Simulation summary

Ba2MgInBi4 (No. 8) | DFT (r2SCAN) | conventional cell volume (16 atoms): 571.4 Å³
GeGa2Te4 (R-3m) | DFT (r2SCAN) | unit cell volume (hexagonal axes): 595.4 Å³ | number of formula units Z: 3
P3Cl14Br (No. 87) | DFT (r2SCAN) | unit cell volume (Z = 2): 950.3 Å³
Cd3Ir2Ag (No. 123) | DFT (PBEsol) | volume of the conventional unit cell: 100.3 Å³ | number of atoms in the cell: 6 | volume per atom: 16.72 Å³
Li2GeTeO6 (No. 146) | PET-OMat-S (machine-learned potential) | unit-cell volume (hexagonal axes, Z = 3): 293.2 Å³
KNaBa2Br6 (No. 146) | r2SCAN+SOC | cell volume (hexagonal axes, 30 atoms): 1185 Å³
TiNbWRu (No. 47) | AM05 | volume of the conventional unit cell: 61.39 Å³ | number of atoms in the cell: 4
ScO2 (No. 12) | DFT (r2SCAN) | unit cell volume (12 atoms): 126.5 Å³
CaCu6As2 (No. 123) | DFT (r2SCAN) | volume of the conventional unit cell: 136.7 Å³ | number of formula units Z: 1
Mg2CdZnSe2S2 (C2) | r2SCAN-L | unit cell volume (16 atoms): 384.7 Å³ | volume per atom: 24.04 Å³
Li2Ca3Hf8N12 (No. 166) | r2SCAN+rVV10 | cell volume V (hexagonal axes, 75 atoms): 883.5 Å³
Ta3VO10 (No. 6) | PET-MAD-S 1.6 (machine-learned potential) | unit-cell volume: 185.6 Å³ | number of atoms in the cell: 14